At the r2SCAN level, monoclinic Pd5P2 (#15) shows a single-crystal elastic constant C11 of 227 GPa, a single-crystal elastic constant C12 of 119 GPa, a single-crystal elastic constant C13 of 122 GPa, a single-crystal elastic constant C22 of 192 GPa, a single-crystal elastic constant C23 of 159 GPa and a single-crystal elastic constant C33 of 176 GPa. At the r2SCAN level, rhombohedral CaCo3Si7 (#167) shows a single-crystal elastic constant C11 of 267 GPa, a single-crystal elastic constant C12 of 99.9 GPa, a single-crystal elastic constant C13 of 73.1 GPa, a single-crystal elastic constant C33 of 357 GPa, a single-crystal elastic constant C44 of 107 GPa and a single-crystal elastic constant C14 of -6.0 GPa. According to r2SCAN+rVV10, monoclinic NH4VO2(SO4)·3H2O (#4) has a single-crystal elastic constant C46 of -1.9 GPa. At the r2SCAN level, Zr4PtGa3 (Pmm2) shows a single-crystal elastic constant C11 of 172 GPa, a single-crystal elastic constant C12 of 136 GPa, a single-crystal elastic constant C13 of 73.0 GPa, a single-crystal elastic constant C22 of 199 GPa, a single-crystal elastic constant C23 of 76.3 GPa and a single-crystal elastic constant C33 of 264 GPa. At the r2SCAN+rVV10 level, triclinic Na2Ni(CN)4·3H2O (#2) shows a single-crystal elastic constant C44 of 12.5 GPa, a single-crystal elastic constant C55 of 4.9 GPa, a single-crystal elastic constant C66 of 7.1 GPa, a single-crystal elastic constant C14 of 0.2 GPa, a single-crystal elastic constant C15 of 0.5 GPa and a single-crystal elastic constant C16 of -0.3 GPa. At the r2SCAN+rVV10 level, triclinic C20H8F12N2O8Ru2 (#2) shows a single-crystal elastic constant C45 of -0.7 GPa, a single-crystal elastic constant C46 of -0.8 GPa and a single-crystal elastic constant C56 of 1.5 GPa. At the r2SCAN level, La2Mg4CoPt (Amm2) shows a single-crystal elastic constant C11 of 79.7 GPa, a single-crystal elastic constant C12 of 48.2 GPa, a single-crystal elastic constant C13 of 27.3 GPa, a single-crystal elastic constant C22 of 72.6 GPa, a single-crystal elastic constant C23 of 42.8 GPa and a single-crystal elastic constant C33 of 94.3 GPa. According to r2SCAN, monoclinic Cs2KAsO4 (#11) has a single-crystal elastic constant C11 of 40.8 GPa, a single-crystal elastic constant C12 of 13.3 GPa, a single-crystal elastic constant C13 of 25.9 GPa, a single-crystal elastic constant C22 of 54.1 GPa, a single-crystal elastic constant C23 of 21.7 GPa and a single-crystal elastic constant C33 of 58.6 GPa. According to r2SCAN, orthorhombic CaPtGe2 (#71) has a single-crystal elastic constant C44 of 51.8 GPa, a single-crystal elastic constant C55 of 23.8 GPa and a single-crystal elastic constant C66 of 44.7 GPa. According to r2SCAN+U, triclinic MgTi3V5O16 (#1) has a single-crystal elastic constant C24 of -1.5 GPa, a single-crystal elastic constant C25 of 3.5 GPa, a single-crystal elastic constant C26 of -5.7 GPa, a single-crystal elastic constant C34 of -2.5 GPa, a single-crystal elastic constant C35 of -4.5 GPa and a single-crystal elastic constant C36 of -2.5 GPa. At the r2SCAN level, triclinic ZnNbF6 (#2) shows a single-crystal elastic constant C44 of 25.1 GPa, a single-crystal elastic constant C55 of 32.9 GPa, a single-crystal elastic constant C66 of 21.9 GPa, a single-crystal elastic constant C14 of -13.7 GPa, a single-crystal elastic constant C15 of -2.0 GPa and a single-crystal elastic constant C16 of -2.9 GPa. At the r2SCAN level, monoclinic Ti2V4Al3 (#12) shows a single-crystal elastic constant C46 of 35.6 GPa. At the r2SCAN level, tetragonal FeNi2Rh (#123) shows a single-crystal elastic constant C11 of 295 GPa, a single-crystal elastic constant C12 of 199 GPa, a single-crystal elastic constant C13 of 166 GPa, a single-crystal elastic constant C33 of 313 GPa, a single-crystal elastic constant C44 of 141 GPa and a single-crystal elastic constant C66 of 164 GPa. At the r2SCAN+U level, CaLa2CoO6 (P21/c) shows a single-crystal elastic constant C11 of 238 GPa, a single-crystal elastic constant C12 of 131 GPa, a single-crystal elastic constant C13 of 104 GPa, a single-crystal elastic constant C22 of 186 GPa, a single-crystal elastic constant C23 of 89.8 GPa and a single-crystal elastic constant C33 of 251 GPa. According to r2SCAN+rVV10, triclinic C14H16N6NiO4S2 (#2) has a single-crystal elastic constant C44 of 9.8 GPa, a single-crystal elastic constant C55 of 8.7 GPa, a single-crystal elastic constant C66 of 9.3 GPa, a single-crystal elastic constant C14 of -1.7 GPa, a single-crystal elastic constant C15 of 0.8 GPa and a single-crystal elastic constant C16 of 5.2 GPa. According to r2SCAN, NbCo2B (P21/c) has a single-crystal elastic constant C11 of 491 GPa, a single-crystal elastic constant C12 of 115 GPa, a single-crystal elastic constant C13 of 151 GPa, a single-crystal elastic constant C22 of 411 GPa, a single-crystal elastic constant C23 of 165 GPa and a single-crystal elastic constant C33 of 417 GPa. According to r2SCAN, GdPt2 (Fd-3m) has a single-crystal elastic constant C11 of 254 GPa, a single-crystal elastic constant C12 of 135 GPa and a single-crystal elastic constant C44 of 93.4 GPa. At the r2SCAN+rVV10 level, triclinic C14H16N8O4Pt (#2) shows a single-crystal elastic constant C45 of 0.4 GPa, a single-crystal elastic constant C46 of 0.5 GPa and a single-crystal elastic constant C56 of 0.0 GPa. At the r2SCAN+rVV10 level, orthorhombic PrTe2Se (#63) shows a single-crystal elastic constant C11 of 117 GPa, a single-crystal elastic constant C12 of 10.0 GPa, a single-crystal elastic constant C13 of 73.9 GPa, a single-crystal elastic constant C22 of 60.3 GPa, a single-crystal elastic constant C23 of 10.4 GPa and a single-crystal elastic constant C33 of 116 GPa. According to r2SCAN, monoclinic ordered YGa1.5Al0.5 (#8) has a single-crystal elastic constant C44 of 73.3 GPa, a single-crystal elastic constant C55 of 40.8 GPa, a single-crystal elastic constant C66 of 66.4 GPa, a single-crystal elastic constant C15 of -7.7 GPa, a single-crystal elastic constant C25 of 9.3 GPa and a single-crystal elastic constant C35 of -5.6 GPa. According to r2SCAN, Zr2Ni3P3 (Pnma) has a single-crystal elastic constant C11 of 298 GPa, a single-crystal elastic constant C12 of 140 GPa, a single-crystal elastic constant C13 of 124 GPa, a single-crystal elastic constant C22 of 297 GPa, a single-crystal elastic constant C23 of 110 GPa and a single-crystal elastic constant C33 of 312 GPa. At the r2SCAN level, tetragonal MnRu5Al4 (#123) shows a single-crystal elastic constant C11 of 350 GPa, a single-crystal elastic constant C12 of 153 GPa, a single-crystal elastic constant C13 of 152 GPa, a single-crystal elastic constant C33 of 350 GPa, a single-crystal elastic constant C44 of 142 GPa and a single-crystal elastic constant C66 of 144 GPa. According to r2SCAN, orthorhombic Ca3Ga2Si2 (#71) has a single-crystal elastic constant C11 of 148 GPa, a single-crystal elastic constant C12 of 18.9 GPa, a single-crystal elastic constant C13 of 27.1 GPa, a single-crystal elastic constant C22 of 93.5 GPa, a single-crystal elastic constant C23 of 24.8 GPa and a single-crystal elastic constant C33 of 124 GPa. According to r2SCAN, trigonal zinc metavanadate (#162) has a single-crystal elastic constant C11 of 346 GPa, a single-crystal elastic constant C12 of 158 GPa, a single-crystal elastic constant C13 of 87.6 GPa, a single-crystal elastic constant C33 of 204 GPa, a single-crystal elastic constant C44 of 49.0 GPa and a single-crystal elastic constant C15 of -5.0 GPa.